At the r2SCAN, from the optical spectrum level, antiperovskite La3NSn shows an intraband plasma energy ħω_p of 4.13 eV.